formula; space group; system; functional; remark; result
lithium copper chloride (Li2CuCl3); I4/mmm, no. 139; -; HSE06 hybrid DFT; -; effective mass of electrons 0.39 m0
titanium tin sulfide (TiSnS3); Pnma, no. 62; hole carriers; r²SCAN with spin–orbit coupling; The undoped crystal's own electrons and holes change the coefficient by 10 μV/K or more up to 10¹⁹ per cm³ at 600 K and up to 10²⁰ at 900 K, and the second set's often at heavier doping and lower temperature too. Those values hang on the gap, and on giving electrons and holes the same relaxation time. r2SCAN usually makes a gap too narrow. HSE06 gives these bands a gap of 0.82 eV; "S (600 K, doping 1e+18 cm⁻³) 138 μV K⁻¹; S (600 K, doping 1e+19 cm⁻³) 306 μV K⁻¹; S (600 K, doping 1e+20 cm⁻³) 185 μV K⁻¹; S (600 K, doping 1e+21 cm⁻³) 46 μV K⁻¹"
Mg14CoZn; Amm2; -; r2SCAN meta-GGA; -; "C44 24.0 GPa; C55 21.0 GPa; C66 35.0 GPa"
Sr2Ag; I4/mcm; (101) surface, 10.5 Å film; HSE12s; -; computed VBM–CBM gap 0.0 eV
Ni(100) on a SrO(100) substrate; -; -; r²SCAN+rVV10; this method failed a lab check: work of separation; work of interfacial separation 1.31 J/m^2
C2S7Cl6; P-1, no. 2; -; r²SCAN+rVV10; -; "formation energy relative to the convex hull 96 meV per atom; E_coh per atom 3.11 eV atom⁻¹; density ρ 2.07 g/cm^3"
Hf3RhIrCuAl3; P-6, no. 174; -; r2SCAN meta-GGA; -; "modulus of rigidity 78.9 GPa; Young's modulus E 204 GPa; Poisson's coefficient ν 0.29; density ρ 10.8 g/cm^3; bulk modulus (K) 164 GPa; universal anisotropy index A^U 0.92"
NaAlP2O7 (sodium aluminium diphosphate); P2_1/c, no. 14; -; r2SCAN meta-GGA; -; "average Bader volume per Na atom 8.6 Å³; average Bader volume per Al atom 3.2 Å³; average Bader volume per P atom 2.7 Å³; average Bader volume per O atom 14.7 Å³"
potassium cobalt fluoride (K2CoF6); Fm-3m, no. 225; -; r²SCAN+U; -; total magnetic moment per atom 0.1 μB/atom
Ag2InAl; P4/mmm; -; r2SCAN meta-GGA; -; "color coordinate L* 90; redness (a*) 0.00; b* (CIELAB color) 5; C* (CIELAB color) 5"
BaSb2B2O7; R32; Sb on Ba's site; r²SCAN with HSE06 band edges; further charges may be stable; "ZPL (h⁺ capture at q = 0) 2.34 eV; E_rel (h⁺ capture at q = 0) 1.45 eV; mean energy of the phonons coupled to hole capture by a centre of charge 0 40 meV; lower-bound estimate of the Huang–Rhys parameter S for hole trapping in charge state 0 36.3; classical energy barrier for hole capture by multiphonon emission at charge 0 0.14 eV; PL peak position for radiative hole capture by the 0 charge state 0.90 eV"
GaAlSb2; R3m; -; HSE06 with spin–orbit coupling; -; "thermoelectric power of the undoped crystal parallel to the a axis at 600 K -445 μV K⁻¹; thermoelectric power of the undoped crystal parallel to the a axis at 900 K -292 μV K⁻¹; thermoelectric power of the undoped crystal parallel to the c axis at 600 K -199 μV K⁻¹; thermoelectric power of the undoped crystal parallel to the c axis at 900 K -125 μV K⁻¹"
Sr2Pd3In intermetallic; R-3m, no. 166; -; r2SCAN meta-GGA; -; "EFG tensor eigenvalue Vzz for Sr 1.92 ×10²¹ V/m²; η of the EFG at Sr 0.00; magnitude of CQ(Sr) 14.2 MHz; highest pure quadrupole resonance frequency of strontium 2.36 MHz; EFG tensor eigenvalue Vzz for Pd -9.02 ×10²¹ V/m²; η of the EFG at Pd 0.38"
RuRhCuGe; F-43m; -; r2SCAN meta-GGA; -; "interband ε2 at 3 eV 11; interband ε2 at 5 eV 7.7"
thallium dysprosium indium iodide (Tl2DyInI6); R3, no. 146; -; r²SCAN+rVV10; 4f levels left out; "computed Eg^dir 2.77 eV; computed fundamental gap including spin–orbit effects 2.51 eV; computed smallest direct gap including spin–orbit coupling (SOC) 2.60 eV"
SrYMg2 intermetallic; P4/mmm, no. 123; -; r2SCAN meta-GGA; -; total magnetic moment per atom 0.1 μB/atom
barium magnesium silicide (BaMg6Si2); P4/mmm, no. 123; -; r2SCAN meta-GGA; -; "interband ε2 at 3 eV 11; interband ε2 at 5 eV 2.7"
Ba4Pt2In3; C2/m; -; r2SCAN meta-GGA; -; N(EF) including spin-orbit coupling 0.51 per eV per atom
scandium niobium antimonide (ScNbSb); I4/mmm, no. 139; -; r2SCAN meta-GGA; -; "color coordinate L* 78; redness (a*) 1; b* (CIELAB color) 10; C* (CIELAB color) 10"
MgIn2Sn5 intermetallic; Imm2, no. 44; -; r2SCAN meta-GGA; -; "bare intraband plasma frequency ħω_p 7.33 eV; smallest principal value of unscreened ħω_p 7.25 eV; energy of the lowest plasmon mode 12.55 eV; plasmonic figure of merit −ε′/ε″ at 633 nm 1.8; solar absorptance αs (opaque) 13 %; T_lum (film thickness 10 nm) 12 %"
3R-silver indium oxide; -; (11-20) face, AgInO2 termination above AgInO2, from the bulk band edges; r2SCAN meta-GGA; -; surface electron affinity χ 4.4 eV
VAsO2; C2/m, no. 12; -; r²SCAN+U; -; DOS at the Fermi level 0.24 per eV per atom
grossite CA2; -; Mg_Al, at (0.12, 0.44, 0.74), Wyckoff 8f; HSE06 hybrid DFT; further charges may be stable; "(−1/0) CTL above the VBM 1.03 eV; (−1/0) CTL below the CBM 4.80 eV"
MgV2(BO3)2; Pnnm, no. 58; -; r²SCAN+U; -; cell volume per atom 10 A^3/atom
Y2PdAg intermetallic; P4/mmm, no. 123; (110) plane strained biaxially by +2%; r2SCAN meta-GGA; -; lowest Γ-point phonon frequency excluding acoustic modes (imaginary reported as negative) 70.38 cm^-1
Li2ZnSiS4; I-4, no. 82; -; DD-r²SCANH with spin-orbit coupling; -; bandgap difference (lowest direct − fundamental, DD-r2SCANH) 0.08 eV
HfS (hafnium monosulfide); I4_1md, no. 109; -; BEEF-vdW; without LO-TO splitting; maximum zone-center phonon frequency (no LO-TO splitting) 353 cm^-1
MgAs2O6; C2/m; on the lattice of MgV2O6; N12; -; "ε∞ (isotropic average) 3.469; orientationally averaged refractive index in the long-wavelength limit 1.862"
YHf2Zn6 intermetallic; P6/mmm, no. 191; -; r2SCAN meta-GGA; -; E_form -0.3 eV atom⁻¹
Ca2B8O15; P-1, no. 2; -; r2SCAN meta-GGA; -; "m* of holes at 5° from the a-axis 8.0 m0; hole eff. mass (7° from c) 43 m0"
copper antimonide (Cu11Sb3); Amm2, no. 38; -; r2SCAN meta-GGA; -; "C_abs/V of a small sphere in water (400–700 nm) 14 μm²/μm³; C_abs/V of a small sphere in water (700–1350 nm) 4.4 μm²/μm³"
gillespite-type SrCrSi4O10; -; -; r²SCAN+U; -; "band gap pressure coefficient -14.2 meV/GPa; computed dE_g/d ln V 1.31 eV; computed dE_g^dir/d ln V 1.31 eV; log-log slope of magnetic moment versus volume 0.05; bulk modulus (K) 92.2 GPa"